Computed values

## PtMg7 (Fm-3m)
DFT-r2SCAN results
unit-cell volume (32 atoms): 628.6 Å³

## GaLuO3 (P2/m)
DFT-r2SCAN results
unit-cell volume (10 atoms): 189.7 Å³
volume per atom: 18.97 Å³

## Be6CdHgS8 (F-43m)
DFT-PBEsol results
unit-cell volume: 1065 Å³
number of atoms in the cell: 64
volume per atom: 16.65 Å³

## AlB3P2Sb2 (Cmm2)
PET-OMAD-S (machine-learned potential) results
unit-cell volume (Z = 2): 266.7 Å³
volume per atom: 16.67 Å³

## S8Sn3Zr (P2/m)
r2SCAN+D3(BJ) results
unit-cell volume: 276.2 Å³
number of atoms in the cell: 12

## TaSn2S6 (C2/m)
rVV10 results
unit-cell volume (18 atoms): 414.6 Å³

## Al4Ge2NiY (R-3m)
DFT-r2SCAN results
unit-cell volume (hexagonal axes, Z = 3): 442.6 Å³

## PtSiS (Pbca)
DFT-r2SCAN results
unit-cell volume: 398.9 Å³
number of atoms in the cell: 24

## CoFe6NiPd8 (Cmmm)
DFT-PBEsol results
unit-cell volume (32 atoms): 418.6 Å³

## Ge2O6Rb2Zn (C2221)
DFT-r2SCAN results
unit-cell volume (Z = 4): 714.6 Å³

## CFe6Sn2Zr3 (P-3m1)
SevenNet-l3i5 (machine-learned potential) results
unit-cell volume: 182.5 Å³
number of atoms in the cell: 12

## alpha-sodium disulfide
DFT-PBE results
unit-cell volume: 277.2 Å³
number of atoms in the cell: 12